DFT results

DFT (PBE) predicts that PdAuCd2 in Fm-3m has a unit cell volume (Z = 4) of 294.4 Å³ and a volume per atom of 18.40 Å³.
DFT (PBEsol) gives PbSiC2 in P3m1 a unit cell volume of 55.79 Å³ and a number of formula units Z of 1.
r2SCAN meta-GGA predicts that Sn4PbSeTe4 in Cm has a unit cell volume (20 atoms) of 648.3 Å³.
r²SCAN+U+rVV10 predicts that VSbO5 in Pnma has a unit cell volume (Z = 4) of 379.7 Å³.
r2SCAN meta-GGA gives ordered LaAgZn0.5Hg0.5Ga2 in C222 a unit cell volume of 419.8 Å³, a number of atoms in the cell of 20 and a volume per atom of 20.99 Å³.
r2SCAN meta-GGA predicts that Cu4ZnHgSn2Se4Te4 in Amm2 has a unit cell volume (32 atoms) of 853.0 Å³.
MACE-MPA-0 (machine-learned potential) gives Cu2CaGeTe4 in Aem2 a unit cell volume of 945.8 Å³ and a number of atoms in the cell of 32.
DFT (PBEsol) gives Zr4CoNi in Cmme a unit cell volume (24 atoms) of 423.1 Å³ and a volume per atom of 17.63 Å³.
DFT (PBEsol) predicts that HfSn3O8 in Cmmm has a unit cell volume of 294.9 Å³ and a number of atoms in the cell of 24.
r²SCAN+rVV10 predicts that C15H15Hf in P6_3/m has a unit cell volume (62 atoms) of 537.5 Å³.
OFR2 predicts that Zr2PdAu3 in P4mm has a unit cell volume (Z = 1) of 107.8 Å³ and a volume per atom of 17.97 Å³.
DFT (PBE) gives Zn4GeSi3As8 in P-4 a unit cell volume of 364.3 Å³ and a number of formula units Z of 1.
r2SCAN meta-GGA predicts that L21 SmAu2In has a unit cell volume of 346.9 Å³ and a number of formula units Z of 4.
r2SCAN meta-GGA gives Cd2ClF3 in Cmcm a unit cell volume of 414.0 Å³, a number of formula units Z of 4 and a volume per atom of 17.25 Å³.
DFT (PBE) predicts that lacunar spinel GaNb4Se8 has a unit cell volume of 1169 Å³ and a number of atoms in the cell of 52.
PET-OMAD-S (machine-learned potential) predicts that SiGe in R-3m has a unit cell volume (hexagonal axes) of 255.2 Å³ and a number of formula units Z of 6.
r2SCAN meta-GGA gives Zr3Ti3FeSe2 in P31m a unit cell volume (Z = 2) of 314.4 Å³.
PBE+D3(BJ) predicts that VWSe2Te2 in P3m1 has a unit cell volume (12 atoms) of 260.7 Å³.
r²SCAN+rVV10 predicts that Cs3TiCl7 in P4/mbm has a unit cell volume of 696.7 Å³ and a number of formula units Z of 2.
SevenNet-l3i5 (machine-learned potential) gives Hf2Zr3TaN6 in P3m1 a unit cell volume of 140.9 Å³ and a number of atoms in the cell of 12.
DFT (PBEsol) gives Ta3Nb3Pt2 in R32 a unit cell volume (hexagonal axes) of 405.5 Å³ and a number of formula units Z of 3.
DFT (PBE) gives Li6Mg5Al in P3m1 a unit cell volume (Z = 1) of 239.9 Å³.
r2SCAN meta-GGA gives SrAlTaO5 in C2/c a unit cell volume (Z = 4) of 425.0 Å³ and a volume per atom of 13.28 Å³.
r²SCAN+rVV10 gives Tl2UNpS6 in P2_1/c a unit cell volume of 528.4 Å³ and a number of formula units Z of 2.
PET-OMat-S (machine-learned potential) predicts that ordered W0.5Mo0.5N in Pmm2 has a unit cell volume (4 atoms) of 41.06 Å³ and a volume per atom of 10.26 Å³.
r²SCAN+D3(BJ) predicts that HfZr3F8 in R3m has a unit cell volume (hexagonal axes) of 491.1 Å³, a number of formula units Z of 3 and a volume per atom of 13.64 Å³.
DFT (PBEsol) gives Mn5Si in Cmmm a unit cell volume (Z = 2) of 127.1 Å³.
r2SCAN meta-GGA predicts that Li19Nb3Rh2Te5 in P4mm has a unit cell volume of 1202 Å³ and a number of atoms in the cell of 58.
r2SCAN meta-GGA gives ordered HfTe1.5Se2.5 in Pm a unit cell volume of 278.1 Å³, a number of atoms in the cell of 10 and a volume per atom of 27.81 Å³.
HSE06 hybrid DFT gives PtAu5 in Cmmm a unit cell volume of 205.5 Å³ and a number of formula units Z of 2.
r²SCAN+U predicts that K2Ba2V3F12 in P-3 has a unit cell volume (19 atoms) of 281.6 Å³.
SevenNet-0 (machine-learned potential) gives V4ZnC2Sb in P-6m2 a unit cell volume of 101.5 Å³, a number of formula units Z of 1 and a volume per atom of 12.68 Å³.